{"compound": "LiCrTe2", "space_group": "P-3m1", "method": "r2SCAN meta-GGA", "unit cell volume [Å³]": 94.24, "number of atoms in the cell": 4}
{"compound": "IrNiCu2", "space_group": "P4mm", "method": "DFT (PBE)", "unit cell volume [Å³]": 49.68, "number of atoms in the cell": 4}
{"compound": "CsV5Se8", "space_group": "C2/m", "method": "r2SCAN meta-GGA", "unit cell volume (Z = 2) [Å³]": 621.6}
{"compound": "Hf6ZrTiRh4", "space_group": "I4mm", "method": "HSE06 hybrid DFT", "unit cell volume [Å³]": 439.4, "number of atoms in the cell": 24}
{"compound": "DyAuPb", "space_group": "F-43m", "method": "r2SCAN meta-GGA", "unit cell volume [Å³]": 311.0, "number of formula units Z": 4, "volume per atom [Å³]": 25.92}
{"compound": "Nb3In", "space_group": "P4/mmm", "method": "optB88-vdW", "unit cell volume [Å³]": 76.32, "number of atoms in the cell": 4, "volume per atom [Å³]": 19.08}
{"compound": "BaAl3Ge", "space_group": "I4mm", "method": "r2SCAN+rVV10", "unit cell volume [Å³]": 228.2, "number of formula units Z": 2}
{"compound": "Ba3Mn2RuO9", "space_group": "R3m", "method": "r2SCAN+U", "unit cell volume (hexagonal axes, Z = 3) [Å³]": 602.6, "volume per atom [Å³]": 13.39}
{"compound": "K6NaGeVO8", "space_group": "P-1", "method": "HSE06 hybrid DFT", "unit cell volume [Å³]": 611.7, "number of atoms in the cell": 34, "volume per atom [Å³]": 17.99}
{"compound": "B2 rhodium aluminide", "space_group": "Pm-3m", "method": "r2SCAN+SOC", "unit cell volume (Z = 1) [Å³]": 26.41}
{"compound": "epsilon-FeSi", "space_group": "P213", "method": "revPBE+D3", "unit cell volume (8 atoms) [Å³]": 83.84, "volume per atom [Å³]": 10.48}
{"compound": "CaIrO3-type sodium trifluorozincate", "method": "MACE-MPA-0 (machine-learned potential)", "unit cell volume (Z = 4) [Å³]": 241.8, "volume per atom [Å³]": 12.09}
{"compound": "LiLa2TaS4O2", "space_group": "P1", "method": "r2SCAN meta-GGA", "unit cell volume (10 atoms) [Å³]": 201.7}
{"compound": "VWS2Se2", "space_group": "P-6m2", "method": "PBE+D3(BJ)", "unit cell volume (6 atoms) [Å³]": 109.6}
{"compound": "cubic trivanadium silicide", "method": "DFT (PBEsol)", "unit cell volume [Å³]": 100.5, "number of atoms in the cell": 8}
{"compound": "KNa2N9", "space_group": "C2/m", "method": "r2SCAN meta-GGA", "unit cell volume [Å³]": 382.7, "number of formula units Z": 2}